Calculated properties

r2SCAN+rVV10 run on trigonal BiTiS₂ (P3m1, no. 156) finished: formation energy per atom = -1.09 eV atom⁻¹